Computed values

At the DFT-r2SCAN level, Ba3GeO in Pnma shows a cell volume of 621.3 Å³, a number of atoms in the cell of 20 and a volume per atom of 31.07 Å³.

At the DFT-r2SCAN level, C8GeSi7 in R3m shows a unit-cell volume (hexagonal axes) of 511.7 Å³, a number of formula units Z of 3 and a volume per atom of 10.66 Å³.